According to r²SCAN+U+rVV10, Sn2VF8 in C2/m has a V spin moment magnitude (with SOC) of 0.77 μB and a net μ_spin (SOC) of 1.00 μB per formula unit.